First-principles data

MgVO(PO4) [P-1] was studied in r2SCAN+U, where its MFA critical temperature Tc equals 88 K, its Weiss constant θ equals 88 K, its magnon band width equals 47 meV, its Dsw equals 5.7 meV Å² and its exchange stiffness equals 0.05 pJ/m.

Within r2SCAN meta-GGA, the (100) surface of LiFeCr4S8 [F-43m] is found to have a specific surface energy of 0.6 J/m2.